DFT results

* Cu2 Ga1 Mn1 (space group Fm$\bar{3}$m): PBEsol elastic constant C$_{12}$ 141.6 GPa, elastic constant C$_{44}$ 103.3 GPa, largest atomic spin magnetic moment 3.319 μ_B, Voigt-Reuss-Hill Poisson ratio ν$_{VRH}$ 0.381